DFT results

mBEEF gives PuIn3 (Pm-3m) a magnetic moment of 0.00 μB/formula unit.
r2SCAN predicts that Ag2FeSnS4 (I-42m) has a net moment of 0.00 μB per formula unit.
PBEsol predicts that AcIn3 (Pm-3m) has a total spin moment per formula unit of 0.00 μB.
r2SCAN gives orthorhombic Cs1 Er1 Mg1 Te3 (Cmcm) (remark: 4f moments left out) a net magnetic moment per formula unit of 0.00 μB.
r2SCAN gives tetragonal Co1 Fe1 Ga2 Ir2 Mn2 (P$\bar{4}$m2) (remark: another spin order may be lower) a net magnetic moment of 11.24 μB/formula unit.
r²SCAN+rVV10 gives orthorhombic La3 Ni6 Zn5 (Immm) a net magnetic moment of 0.00 μB per formula unit.
r2SCAN predicts that tetragonal Nd1 Sb1 Sc1 (I4/mmm) (remark: 4f moments left out) has a total magnetic moment of 0.00 μB/formula unit.
r²SCAN+rVV10 gives Hg7Tl5 (C2/m) a total magnetic moment of 0.00 μB per formula unit.
r2SCAN gives cubic Cu1 Dy1 Pb1 (F$\bar{4}$3m) (remark: another spin order may be lower) a net magnetic moment of 4.87 μB per formula unit.
r²SCAN+rVV10 predicts that cubic Be1 S4 Zn3 (P$\bar{4}$3m) has a magnetic moment of 0.00 μB/formula unit.
r2SCAN gives tetragonal P5 S3 U4 (I4mm) (remark: the magnetic order is undecided) a net magnetic moment of 9.67 μB/formula unit.
r2SCAN gives rhombohedral O3 Sn1 Zr1 (R$\bar{3}$) a net magnetic moment per formula unit of 0.00 μB.
r2SCAN predicts that spinel CdAl$_2$O$_4$ has a net moment of 0.00 μB per formula unit.
r²SCAN+rVV10 predicts that rhombohedral Be4 S4 Sn1 (R3m) has a net magnetic moment of 0.00 μB per formula unit.
r²SCAN+rVV10 predicts that tetragonal F8 Sr2 Xe1 (P4/mnc) has a net moment of 0.00 μB per formula unit.
PBEsol gives trigonal Ba2 Mn1 Se6 Ti1 (P$\bar{3}$m1) (remark: other calculations of this phase find no net moment) a total spin moment of 2.82 μB/formula unit.
r²SCAN+rVV10 predicts that orthorhombic Cr1 F1 Se3 Zr1 (Pnma) (remark: the magnetic order is undecided) has a net magnetic moment of 0.00 μB/formula unit.
PBEsol predicts that cubic Co3 Fe1 (Pm$\bar{3}$m) has a magnetic moment of 7.16 μB per formula unit.
r2SCAN predicts that tetragonal Li4 O4 Si1 (I$\bar{4}$2m) has a net magnetic moment of 0.00 μB/formula unit.
LDA gives orthorhombic Ga1 In1 O3 (Pna2$_1$) a magnetic moment of 0.00 μB per formula unit.
r2SCAN predicts that monoclinic As2 Se1 Te2 (P2$_1$/c) has a total spin moment of 0.00 μB per formula unit.
PBEsol gives cubic Ga3 Mo1 (Pm$\bar{3}$m) (remark: another spin order may be lower) a total magnetic moment per formula unit of 1.01 μB.
r2SCAN predicts that monoclinic B1 Co2 Fe2 (P2$_1$/m) (remark: the magnetic order is undecided) has a net moment per formula unit of 7.98 μB.
r2SCAN predicts that monoclinic Ac1 Ni2 Si2 (C2/c) has a magnetic moment of 0.00 μB per formula unit.
r2SCAN gives orthorhombic La1 Pt1 (Cmcm) a net magnetic moment per formula unit of 0.00 μB.
vdW-DF-cx predicts that tetragonal Ba1 Mg1 S4 Sn1 (I$\bar{4}$) has a magnetic moment per formula unit of 0.00 μB.
r²SCAN+U gives K2ZnNiF6 (P4/mmm) a net magnetic moment of 0.00 μB per formula unit.
r2SCAN predicts that tetragonal Cu1 Pb4 Te5 Tl1 (I$\bar{4}$) has a total magnetic moment of 0.00 μB per formula unit.
r²SCAN+U predicts that hexagonal Ca1 Fe1 O3 (P6$_3$/mmc) has a net moment of 0.00 μB/formula unit.
r2SCAN predicts that LuSc2Co4Pd2In3 (Immm) has a total spin moment of 0.00 μB/formula unit.
optB88-vdW gives PdRuF6 (R-3) (remark: other calculations of this phase find no net moment) a magnetic moment of 1.70 μB/formula unit.
r2SCAN predicts that trigonal I6 Ta1 V1 (P$\bar{3}$1m) (remark: the magnetic order is undecided) has a magnetic moment of 0.00 μB/formula unit.